compound  symmetry  case  method  K_0 [GPa]
CuMo8  I4/mmm, #139  using the TiMo8 cell parameters  PET-OMat-S (machine-learned potential)  199
Pt9Y2Zn  P4/mmm, #123  -  DFT (r2SCAN)  199